Calculations on ponomarevite (K4Cu4OCl10) with r²SCAN+U yield a max. atomic-sphere spin moment m_s of 0.63 μ_B and a relative energy of the lowest-lying non-altermagnetic spin structure (lowest altermagnet taken as zero) of -0.1 meV per magnetic atom.
With r2SCAN, we obtain for Gd2HfO5 (C2/c) a max. atomic-sphere spin moment m_s of 6.82 μ_B, an average spin splitting in the highest 1 eV of occupied states of 0.033 eV, an average spin splitting within 1 eV above the conduction band minimum of 0.011 eV and a relative energy of the lowest-lying non-altermagnetic spin structure (lowest altermagnet taken as zero) of 0.1 meV per magnetic atom.